Computed values

- C2H7N7O3 (space group Fdd2, No. 43): r2SCAN+rVV10 distance to the next valence band 0.00 eV
- Sb2Te3 (space group C2/m): r2SCAN+rVV10 distance to the next valence band 0.31 eV
- C8H12FNO4S (space group P-1, No. 2): r2SCAN+rVV10 distance to the next valence band 0.10 eV
- SnAg2GeSe4 (space group Pmn21, No. 31): r2SCAN+rVV10 distance to the next valence band 0.00 eV
- P2Se2O9 (space group Cc, No. 9): r²SCAN distance to the next valence band 0.21 eV
- C16H14N2O3 (space group P-1, No. 2): r2SCAN+rVV10 distance to the next valence band 0.00 eV
- HgCuAgSiSe4 (space group I-4, No. 82): r²SCAN distance to the next valence band 0.00 eV
- yavapaiite-type BaGeP2O8 (space group C2/m, No. 12): r²SCAN distance to the next valence band 0.07 eV